* Cu2HgSnTe4 (I-42m), electrons: r2SCAN with spin–orbit coupling (remark: The undoped crystal's own electrons and holes change the coefficient by 10 μV/K or more up to 10¹⁹ per cm³ at 300 K, up to 10²⁰ at 600 K and up to 10²⁰ at 900 K, and the second set's often at heavier doping and lower temperature too. Those values hang on the overlap, and on giving electrons and holes the same relaxation time. r2SCAN can close a real gap. HSE06 gives these bands a gap of 0.19 eV) Seebeck coefficient S at T = 300 K and doping concentration 1e+18 cm⁻³ -8 μV/K, Seebeck coefficient S at T = 300 K and doping concentration 1e+19 cm⁻³ -11 μV/K, Seebeck coefficient S at T = 300 K and doping concentration 1e+20 cm⁻³ -39 μV/K, Seebeck coefficient S at T = 300 K and doping concentration 1e+21 cm⁻³ -18 μV/K
* pyrite-type RhO$_{2}$: r²SCAN unscreened free-carrier plasma energy ħω_p 2.42 eV, lowest volume plasmon energy E$_{p}$ 10.31 eV, solar absorptance of an opaque sample 62 %, visible transmittance T$_{vis}$ at a film thickness of 10 nm 55 %, average interband contribution to Im(ε) in the 800–2500 nm range 16
* orthorhombic Cu$_{2}$ZnSnSe$_{2}$S$_{2}$ (Fmm2, orthorhombic): r²SCAN phonon band centre 169 cm⁻¹, Debye temperature from the mean lattice vibrational frequency 323 K, largest frequency gap in the phonon band structure 22 cm⁻¹, ZPVE 31.4 meV/atom, isochoric specific heat capacity (298 K) 0.350 J/g·K
* orthorhombic V$_{2}$Pd (Fmmm, orthorhombic): HSE12s calculated VBM–CBM gap 0.00 eV
* Sc6TeSe2S3 (C2/m): r²SCAN Sc 3d partial density of states at the Fermi level per eV per Sc atom 0.82, Te 5s partial density of states at the Fermi level per eV per Te atom 0.004, Te 5p partial density of states at the Fermi level per eV per Te atom 0.075, Se 4p partial density of states at the Fermi level per eV per Se atom 0.058, S 3p partial density of states at the Fermi level per eV per S atom 0.028
* TlCuS (P4/nmm), temperature: 900, bands: hse06, carriers: electrons, doping: 19: strained cells' levels (r2SCAN, without spin-orbit coupling) CBM deformation potential E$_{def}$ 1.6 eV
* monoclinic Fe$_{4}$Pt$_{3}$Pd (C2/m, monoclinic): GGA-PBEsol ρ 14.22 g/cm^3, avg. NN distance r$_{NN}$ 2.642 angstrom, unit cell dimension a 8.337 angstrom, lattice parameter b 3.796 angstrom, c lattice constant 7.584 angstrom, lattice parameter β (conventional cell) 117.1 °
* tetragonal Mg$_{2}$ZnCrN$_{4}$ (I$\bar{4}$2m, tetragonal): r²SCAN EFG V$_{zz}$ (N) 1.88 ×10²¹ V/m², asymmetry parameter η of the N EFG tensor 0.92, size of the N NMR quadrupolar coupling C$_{Q}$ 0.930 MHz, max. NQR freq. (N) 0.912 MHz
* Ga2AlTe3 (C2/m), at 600 K: r2SCAN+rVV10 lattice thermal conductivity (κ$_{l}$) along [100] 0.95 W/(m·K), phonon thermal conductivity along b 4.8 W/(m·K), κ$_{L}$ along c 1.2 W/(m·K)
* cubic LiHgBi (F$\bar{4}$3m, cubic): r2SCAN+rVV10 net spin moment 0.00 μ_B/atom
* orthorhombic BaRu$_{2}$C$_{2}$ (Fddd, orthorhombic): r²SCAN D(E$_{F}$) 0.22 per eV per atom
* tetragonal Ba$_{2}$TiPbO$_{6}$ (P4/mmm, tetragonal): MACE-MPA-0 (machine-learned potential) VRH shear modulus G 69.61 GPa, Young's modulus E in the Hill approximation 175.7 GPa, elastic stiffness c11 218.3 GPa, elastic stiffness c12 74.49 GPa, elastic stiffness c13 74.49 GPa, elastic stiffness c33 225.0 GPa